tetragonal BiO6Ra2Ta (space group I4/m, No. 87); DFT-r2SCAN; Fröhlich coupling α of the electrons: 2.36; binding of the electrons' large polaron: 162.5 meV
inverse spinel magnesium orthostannate (space group Imma, No. 74); DFT-r2SCAN; Fröhlich coupling α of the electrons: 1.41; binding of the electrons' large polaron: 113.6 meV; electronic permittivity behind the polarons: 3.24; static permittivity behind the polarons: 8.1; mean energy of the longitudinal polar phonons: 79 meV
MgNiF6 (space group R-3); DFT-r2SCAN; Fröhlich coupling α of the electrons: 6.82; Fröhlich coupling α of the holes: 5.36; binding of the holes' large polaron: 357.2 meV; mean energy of the longitudinal polar phonons: 61 meV; electronic permittivity behind the polarons: 2.98; static permittivity behind the polarons: 5.4
rhombohedral InBr3 (indium(III) bromide) (space group R-3c, No. 167); r²SCAN+rVV10; Fröhlich coupling α of the electrons: 2.22; binding of the electrons' large polaron: 39.3 meV; binding of the holes' large polaron: 93.8 meV; mean energy of the longitudinal polar phonons: 17 meV; static permittivity behind the polarons: 14.4
delafossite AgLuO2; DFT-r2SCAN; Fröhlich coupling α of the electrons: 1.28; binding of the electrons' large polaron: 74.9 meV; Fröhlich coupling α of the holes: 1.95; binding of the holes' large polaron: 115.6 meV; electronic permittivity behind the polarons: 4.84; static permittivity behind the polarons: 10.3
In2TeSe2 (space group I41md); r²SCAN+rVV10; Fröhlich coupling α of the electrons: 0.65; binding of the electrons' large polaron: 12.6 meV; Fröhlich coupling α of the holes: 1.52; binding of the holes' large polaron: 30.1 meV; static permittivity behind the polarons: 8.8; mean energy of the longitudinal polar phonons: 19 meV
chalcopyrite silver aluminium selenide (space group I-42d, No. 122); DFT-r2SCAN; Fröhlich coupling α of the electrons: 0.40; binding of the electrons' large polaron: 12.8 meV; Fröhlich coupling α of the holes: 0.88; binding of the holes' large polaron: 28.0 meV; mean energy of the longitudinal polar phonons: 32 meV; electronic permittivity behind the polarons: 6.11
orthorhombic CaP2Sr2 (space group Cmc2_1, No. 36); DFT-r2SCAN; Fröhlich coupling α of the electrons: 1.34; binding of the electrons' large polaron: 41.7 meV; Fröhlich coupling α of the holes: 1.71; binding of the holes' large polaron: 53.5 meV; electronic permittivity behind the polarons: 6.35; static permittivity behind the polarons: 14.8
orthorhombic P2Sr2Zn (space group Ibam, No. 72); DFT-r2SCAN; Fröhlich coupling α of the electrons: 1.20; binding of the electrons' large polaron: 41.0 meV; Fröhlich coupling α of the holes: 1.22; binding of the holes' large polaron: 41.5 meV; mean energy of the longitudinal polar phonons: 34 meV
monoclinic Be2BrF3 (space group P2_1, No. 4); DFT-r2SCAN; Fröhlich coupling α of the electrons: 1.72; binding of the electrons' large polaron: 155.8 meV; mean energy of the longitudinal polar phonons: 88 meV; electronic permittivity behind the polarons: 2.28; static permittivity behind the polarons: 4.1
β-BaCu2S2; r²SCAN+rVV10; Fröhlich coupling α of the electrons: 0.93; binding of the electrons' large polaron: 25.6 meV; mean energy of the longitudinal polar phonons: 27 meV; static permittivity behind the polarons: 21.2
Mg2P2Se6 (space group P-31m); r²SCAN+rVV10; Fröhlich coupling α of the electrons: 0.72; binding of the electrons' large polaron: 25.3 meV; Fröhlich coupling α of the holes: 0.81; binding of the holes' large polaron: 28.5 meV; static permittivity behind the polarons: 8.5; mean energy of the longitudinal polar phonons: 35 meV